Computed values

At the r²SCAN level, Rh12Sc3Ta in #123 shows an interband imaginary permittivity ε″ at 0.5 eV of 51, an interband imaginary permittivity ε″ at 0.75 eV of 45, an interband imaginary permittivity ε″ at 1 eV of 70, an interband imaginary permittivity ε″ at 1.25 eV of 67, an interband imaginary permittivity ε″ at 1.5 eV of 47 and an interband imaginary permittivity ε″ at 2 eV of 22. At the r²SCAN level, GeTiZr in #189 shows an interband imaginary permittivity ε″ at 3 eV of 17 and an interband imaginary permittivity ε″ at 5 eV of 8.1. According to r²SCAN, Hf2MgN6Ti3 in #12 has an interband imaginary permittivity ε″ at 0.5 eV of 53, an interband imaginary permittivity ε″ at 0.75 eV of 48, an interband imaginary permittivity ε″ at 1 eV of 30, an interband imaginary permittivity ε″ at 1.25 eV of 14, an interband imaginary permittivity ε″ at 1.5 eV of 9.9 and an interband imaginary permittivity ε″ at 2 eV of 5.1. According to r²SCAN, Sr2AuIn in P4/mmm has an interband imaginary permittivity ε″ at 3 eV of 5.6 and an interband imaginary permittivity ε″ at 5 eV of 3.7. According to r²SCAN+rVV10, As2SnTe4 in #63 has an interband imaginary permittivity ε″ at 3 eV of 17 and an interband imaginary permittivity ε″ at 5 eV of 4.0. According to r²SCAN, Ca4GePd in #15 has an interband imaginary permittivity ε″ at 3 eV of 5.7 and an interband imaginary permittivity ε″ at 5 eV of 4.2. At the r²SCAN level, ScZr2Ti3N6 in C2/m shows an interband imaginary permittivity ε″ at 0.5 eV of 84, an interband imaginary permittivity ε″ at 0.75 eV of 23, an interband imaginary permittivity ε″ at 1 eV of 9.4, an interband imaginary permittivity ε″ at 1.25 eV of 5.3, an interband imaginary permittivity ε″ at 1.5 eV of 3.7 and an interband imaginary permittivity ε″ at 2 eV of 2.3. At the r²SCAN level, Fe3MgMn3P4 in #187 shows an interband imaginary permittivity ε″ at 3 eV of 14 and an interband imaginary permittivity ε″ at 5 eV of 9.5. According to r²SCAN, CoFeTi4 in #123 has an interband imaginary permittivity ε″ at 0.5 eV of 57, an interband imaginary permittivity ε″ at 0.75 eV of 33, an interband imaginary permittivity ε″ at 1 eV of 26, an interband imaginary permittivity ε″ at 1.25 eV of 26, an interband imaginary permittivity ε″ at 1.5 eV of 30 and an interband imaginary permittivity ε″ at 2 eV of 26. According to r²SCAN, Al2RhSc3 in #123 has an interband imaginary permittivity ε″ at 3 eV of 12 and an interband imaginary permittivity ε″ at 5 eV of 7.9. At the r²SCAN level, SiW2 in #140 shows an interband imaginary permittivity ε″ at 0.5 eV of 58, an interband imaginary permittivity ε″ at 0.75 eV of 33, an interband imaginary permittivity ε″ at 1 eV of 32, an interband imaginary permittivity ε″ at 1.25 eV of 25, an interband imaginary permittivity ε″ at 1.5 eV of 22 and an interband imaginary permittivity ε″ at 2 eV of 21. According to r²SCAN, AsBiC2Sc4 in #187 has an interband imaginary permittivity ε″ at 0.5 eV of 8.5, an interband imaginary permittivity ε″ at 0.75 eV of 12, an interband imaginary permittivity ε″ at 1 eV of 15, an interband imaginary permittivity ε″ at 1.25 eV of 11, an interband imaginary permittivity ε″ at 1.5 eV of 8.3 and an interband imaginary permittivity ε″ at 2 eV of 14.